crystal, space group, functional, energy gain of the lowest magnetic state found (collinear or noncollinear) over the trial's own order [meV per magnetic atom], energy lowering due to spin noncollinearity with the structure frozen [meV per magnetic atom], relative spin angle θ for the closest neighbors that are not collinear [degrees], stabilisation energy of non-collinear magnetic order with respect to the lowest-energy collinear order [meV per magnetic atom], noncoplanar energy gain ΔE vs. the lowest collinear or coplanar spin arrangement [meV per magnetic atom], magnetisation with non-collinear order allowed [T]
cubic Cu₃CdTc₄O₁₂, Im3̄, r2SCAN+U, 10.3, 14.4, 113, 10.3, 0.0, 0.09